Computed values

| compound | symmetry | method | result |
|---|---|---|---|
| W2RuPt2Si4 | P3m1, trigonal | OFR2 | unit-cell volume (9 atoms) 147.2 Å³; volume per atom 16.36 Å³ |
| WMo2O6 | P4_2/mnm, tetragonal | r2SCAN | unit-cell volume (18 atoms) 197.2 Å³ |
| MgPd2Cd3 | P6/mmm | PBEsol | unit-cell volume 117.7 Å³; number of atoms in the cell 6; volume per atom 19.62 Å³ |
| Ag4Zn15Al | P4/mmm, tetragonal | r2SCAN | unit-cell volume (Z = 1) 296.6 Å³ |
| PdFe2Cu2Ni2 | P-1, triclinic | EAM (force field) | unit-cell volume (Z = 1) 84.45 Å³ |
| TeAsI | P3m1, trigonal | LDA | unit-cell volume (Z = 1) 91.38 Å³ |
| KCaSb | F-43m, cubic | r2SCANh | unit-cell volume (Z = 4) 468.2 Å³ |
| GaSb | - | CHGNet 0.3.0+D3(BJ) (machine-learned potential) | unit-cell volume 226.5 Å³; number of formula units Z 4; volume per atom 28.31 Å³ |
| Li3Cu2SbO6 | C2/m, monoclinic | AM05 | unit-cell volume 237.3 Å³; number of atoms in the cell 24 |
| CdGe2SiS5 | Cm, monoclinic | PET-OMat-S (machine-learned potential) | unit-cell volume (Z = 2) 398.9 Å³; volume per atom 22.16 Å³ |
| Ag4Sn2S2Te3Se | P1, triclinic | PBEsol | unit-cell volume 338.2 Å³; number of formula units Z 1; volume per atom 28.19 Å³ |
| TiSi4TaC6 | P3m1, trigonal | PBEsol | unit-cell volume (12 atoms) 136.3 Å³ |
| LiGa2Al2 | I4/mmm | r2SCAN | unit-cell volume (Z = 2) 160.5 Å³; volume per atom 16.05 Å³ |
| ZnAg | P4/nmm, tetragonal | vdW-DF3-opt1 | unit-cell volume (4 atoms) 61.54 Å³ |
| Al4AsPSb2 | Pm, monoclinic | PW91 | unit-cell volume 206.1 Å³; number of atoms in the cell 8 |
| Rb4HgP2 | R-3m, rhombohedral | PBEsol | unit-cell volume (hexagonal axes) 817.9 Å³; number of formula units Z 3; volume per atom 38.95 Å³ |
| BSb | F-43m, cubic | SevenNet-0 (machine-learned potential) | unit-cell volume 146.9 Å³; number of formula units Z 4 |
| Zn2AsI | P-6m2 | PBE | unit-cell volume (4 atoms) 92.87 Å³ |
| Nb3MoCrSiB2 | Fmm2, orthorhombic | r2SCAN | unit-cell volume (64 atoms) 829.4 Å³ |
| PtIrGe2 | Pmc2_1, orthorhombic | r2SCAN+rVV10 | unit-cell volume (8 atoms) 126.1 Å³; volume per atom 15.77 Å³ |
| Mg5RhIn2 | Amm2, orthorhombic | SevenNet-0 (machine-learned potential) | unit-cell volume (Z = 2) 322.7 Å³; volume per atom 20.17 Å³ |
| Li3Cd | Fm-3m, cubic | PET-OMat-S (machine-learned potential) | unit-cell volume (Z = 4) 291.9 Å³; volume per atom 18.25 Å³ |
| Fe2Al2Si3 | P63/mmc | r2SCAN | unit-cell volume (Z = 4) 353.1 Å³ |
| HfTiCN | R3m, rhombohedral | r2SCAN | unit-cell volume (hexagonal axes) 131.6 Å³; number of formula units Z 3; volume per atom 10.97 Å³ |
| NiIr2 | P-3m1, trigonal | LDA | unit-cell volume (Z = 1) 38.10 Å³ |
| AgCuZnTiSe4 | I-4 | HSE06 | unit-cell volume 381.3 Å³; number of formula units Z 2 |
| Be | P6_3/mmc, hexagonal | r2SCAN | unit-cell volume (2 atoms) 15.80 Å³; volume per atom 7.900 Å³ |
| AuPd2In | P4/mmm, tetragonal | PET-MAD-S 1.6 (machine-learned potential) | unit-cell volume (4 atoms) 66.87 Å³ |
| Pr4Ni4CuAs8 | Amm2, orthorhombic | PBE | unit-cell volume 659.6 Å³; number of formula units Z 2 |
| B6Sb5As | Cm, monoclinic | PET-OMAD-S (machine-learned potential) | unit-cell volume 409.4 Å³; number of atoms in the cell 24 |
| Ca3AlO | Pm-3m | LDA | unit-cell volume (5 atoms) 105.3 Å³ |
| IrNiCu4 | P4/mmm, tetragonal | r2SCAN | unit-cell volume 71.05 Å³; number of formula units Z 1 |